Computed values

compound, space group, case, method, cubic force at classical thermal amplitudes (% of harmonic), percent 4-phonon contribution to τ⁻¹ of heat-carrying phonons, percentage of lattice thermal conductivity from wave-like tunnelling
Cs4CaNi3F12, R-3m, at 300 K, r2SCAN+U, 26, 10, 18
MgHfN2, I41/amd, at 600 K, r²SCAN, 15, 20, 7
tetragonal Ta4Rh5Sb5, I-4, at T = 300 K, r²SCAN, 12, 2, 1
Sr2Hf3O8, C2/m, at 300 K, r²SCAN, 15, 4, 4
orthorhombic Bi2SiO5, Cmc2_1, at T = 300 K, r²SCAN, 14, 20, 23
trigonal Ac2GeCl2, P-3m1, at T = 600 K, r2SCAN+rVV10, 29, 12, 8
PbO2, C2/m, at 300 K, r²SCAN, 17, 8, 3
LaPS, Pnma, at 300 K, r²SCAN, 17, 4, 2
hexagonal Ba3Sb2P, P-62m, at T = 300 K, r2SCAN+rVV10, 23, 6, 6
cubic Ba2AlRuO6, Fm-3m, at T = 600 K, r²SCAN, 23, 10, 15
orthorhombic BaB4S7, Pmn2_1, at T = 300 K, r²SCAN, 14, 6, 4
monoclinic Fe6O7F5, C2, at T = 300 K, r2SCAN+U, 16, 8, 11